r2SCAN+U gives CaLaBiFeO6 [No. 7] (300 K) a lattice thermal conductivity (a) of 1.9 W/(m K), a lattice thermal conductivity (b) of 1.7 W/(m K) and a lattice thermal conductivity (c) of 1.9 W/(m K).

r2SCAN+U predicts that KNiAl2(PO4)3·2H2O [No. 15] (300 K) has a lattice thermal conductivity (c) of 2.4 W/(m K).

r2SCAN gives SrRu2O6 [No. 162] (300 K) a lattice thermal conductivity of 7.1 W/(m K), an isotopically pure lattice thermal conductivity of 7.2 W/(m K), a lattice thermal conductivity in 100 nm grains of 5.3 W/(m K), a lattice thermal diffusivity of 3.1 mm²/s, an isochoric heat capacity of 2.30 MJ/(m³ K) and a heat capacity weighted anharmonic linewidth percent of frequency of 1.3.

r2SCAN gives Ti(TeO3)2 [No. 14] (300 K) a lattice thermal conductivity (a) of 1.7 W/(m K), a lattice thermal conductivity (b) of 1.6 W/(m K) and a lattice thermal conductivity (c) of 1.1 W/(m K).